First-principles data

According to SevenNet-l3i5 (machine-learned potential), CoNi2Pb (P4/mmm) has a cell volume V (4 atoms) of 54.79 Å³ and a volume per atom of 13.70 Å³. According to GGA-PBEsol, InZrF5 (Cm) has a conventional cell volume of 295.0 Å³ and a number of formula units Z of 2. At the r²SCAN level, TiPt5Si (P4/mmm) shows a cell volume (7 atoms) of 106.5 Å³ and a volume per atom of 15.21 Å³. At the r²SCAN level, BiFeO3 (Cc) shows a cell volume V of 269.8 Å³ and a number of formula units Z of 4. At the r²SCAN level, AgInSe2 (silver indium diselenide) (P4_2/m) shows a cell volume (8 atoms) of 268.7 Å³ and a volume per atom of 33.59 Å³. According to GGA-PBEsol, Ni2InSn2 (P3m1) has a unit cell volume (Z = 1) of 89.18 Å³. At the r²SCAN level, CaMgO6 (C2) shows a unit cell volume of 170.2 Å³ and a number of formula units Z of 2. At the vdW-DF3-opt2 level, YCu2Si (Cmcm) shows a unit cell volume of 256.4 Å³ and a number of atoms in the cell of 16.